First-principles data

Ba$_3$CuIn [C2/m, #12] by r2SCAN+SOC -> computed band gap 0.00 eV
CaHf$_4$O$_{12}$Sr$_3$ [Pm, #6], O vacancy, site 1b at 0.07 0.5 0.51 by DD-RSH-CAM (remark: further charges may be stable) -> transition level above valence band (+2/+1) 4.46 eV, transition level below conduction band (+2/+1) 2.84 eV, transition level above valence band (+1/0) 5.41 eV, transition level below conduction band (+1/0) 1.89 eV